Computed values

rhombohedral TiCl2 in R3m, #160, atomically thin sheet, 1 layer / PET-MAD-S 1.6+D3(BJ) (machine-learned potential) / cleaving energy 0.33 J m-2
monoclinic ZrSSe in P2/m, #10, atomically thin sheet, 3 layers / HSE06+D3 / cleaving energy 0.26 J m-2
rhombohedral Cu2TeCl6 in R-3, #148, atomically thin sheet, 2 layers / r2SCAN+D3(BJ) / cleaving energy 0.26 J m-2
tetragonal MoFeO4Cl in P4/nmm, #129, atomically thin sheet, 1 layer / rev-vdW-DF2 (remark: not the ground state) / cleaving energy 0.37 J m-2
tetragonal MoCu2Se4 in I-42m, #121, atomically thin sheet, 1 layer / r2SCAN+rVV10 / cleaving energy 0.34 J m-2
rhombohedral NbPo2H in R3m, #160, atomically thin sheet, 2 layers / rVV10 / cleaving energy 0.49 J m-2
trigonal Mn2MgO8 in P-3m1, #164, atomically thin sheet, 3 layers / rVV10 / cleaving energy 0.35 J m-2
Sn3TeSe8 in R-3m, sheet, 2 layers / r2SCAN+D3(BJ) / cleaving energy 0.30 J m-2
rhombohedral CaS2C2O6F6 in R-3, #148, atomically thin sheet, 1 layer / HSE06+D3 / cleaving energy 0.08 J m-2
orthorhombic InSbSe3 in Cmc21, #36, atomically thin sheet, 2 layers / r2SCAN+D3(BJ) / cleaving energy 0.30 J m-2
monoclinic ordered Zr0.5Ti0.5S2 in P2/m, #10, atomically thin sheet, 2 layers / r2SCAN+D3(BJ) / cleaving energy 0.39 J m-2
triclinic YAsS4 in P-1, #2, atomically thin sheet, 1 layer / PET-OMAD-S+D3(BJ) (machine-learned potential) / cleaving energy 0.46 J m-2
trigonal RuLi2Br6 in P-31m, #162, atomically thin sheet, 1 layer / r2SCAN+D3(BJ)-ATM (remark: doubtful: the run may have ended in a false, metastable or unconverged electronic or spin state) / cleaving energy 0.17 J m-2
monoclinic MoTaSe3Te in Cm, #8, atomically thin sheet, 1 layer / rVV10 / cleaving energy 0.44 J m-2
monoclinic ordered Zr0.5Ti0.5SeTe in P2/m, #10, atomically thin sheet, 2 layers / LDA / cleaving energy 0.27 J m-2
monoclinic InBiTe3 in P21/m, #11, atomically thin sheet, 1 layer / PET-OMat-S+D3(BJ) (machine-learned potential) / cleaving energy 0.25 J m-2
rhombohedral SnGa2I6 in R3, #146, atomically thin sheet, 4 layers / HSE06+D3 / cleaving energy 0.11 J m-2
rhombohedral InSb2Se in R3m, #160, atomically thin sheet, 2 layers / r2SCAN+D3(BJ) / cleaving energy 0.43 J m-2
trigonal GeGaSbSe in P3m1, #156, atomically thin sheet, 2 layers / optB86b-vdW / cleaving energy 0.36 J m-2
rhombohedral NiI3 in R-3, #148, atomically thin sheet, 1 layer / r2SCAN+D3(BJ) / cleaving energy 0.24 J m-2
monoclinic SnGeS3 in P21/c, #14, atomically thin sheet, 2 layers / rev-vdW-DF2 / cleaving energy 0.36 J m-2
monoclinic TiS2I2 in C2/m, #12, atomically thin sheet, 2 layers / rVV10 / cleaving energy 0.29 J m-2
rhombohedral CrS2 in R3m, #160, atomically thin sheet, 3 layers / r2SCAN+D3(BJ) / cleaving energy 0.45 J m-2
rhombohedral PdPt3Se8 in R-3m, #166, atomically thin sheet, 2 layers / rev-vdW-DF2 / cleaving energy 0.35 J m-2
monoclinic ordered In0.25Ga0.75Se0.75S0.25 in Pm, #6, atomically thin sheet, 2 layers / r2SCAN+D3(BJ) / cleaving energy 0.28 J m-2
tetragonal AlNi5Se2 in I4/mmm, #139, atomically thin sheet, 1 layer / r2SCAN+D3(BJ) / cleaving energy 0.56 J m-2
monoclinic CdPb2O2I2 in C2/m, #12, atomically thin sheet, 1 layer / rVV10 / cleaving energy 0.43 J m-2
orthorhombic GeO in Pmn21, #31, atomically thin sheet, 1 layer / r2SCAN+rVV10 / cleaving energy 0.39 J m-2
monoclinic ordered W0.8Mo0.2S1.2Te0.8 in Cm, #8, atomically thin sheet, 2 layers / rVV10 / cleaving energy 0.47 J m-2
triclinic ZrS2IBr in P-1, #2, atomically thin sheet, 2 layers / PET-OMAD-S+D3(BJ) (machine-learned potential) / cleaving energy 0.43 J m-2
monoclinic Sc2STe2 in Cm, #8, atomically thin sheet, 2 layers / r2SCAN+D3(BJ) / cleaving energy 0.34 J m-2
orthorhombic ZrF4 in Ccce, #68, atomically thin sheet, 3 layers / rVV10 / cleaving energy 0.29 J m-2